DFT results

Ti5Si4 (P41212), face: (1 1 0), rich: Si; r2SCAN meta-GGA; surface energy of the most stable (110) termination in the Si-rich limit 1.95 J/m^2